[r2SCAN] GaCuSeS [I2₁2₁2₁, orthorhombic]: maximum thickness-shear electromechanical coupling coefficient k² = 0.0 %, maximum effective transverse piezoelectric coefficient e_31,f = 0.03 C/m2, maximum energy harvesting figure of merit = 0 GPa
[r²SCAN+rVV10 and r²SCAN] MgZnSn2As4 [I-4]: maximum thickness-shear electromechanical coupling coefficient k² = 0.0 %, maximum effective transverse piezoelectric coefficient e_31,f = 0.04 C/m2, maximum energy harvesting figure of merit = 0 GPa